{"formula": "ZrSi3O8", "sg": "R3m", "xc": "WC", "volume of the conventional unit cell (hexagonal axes, Z = 3) [Å³]": 727.2, "volume per atom [Å³]": 20.20}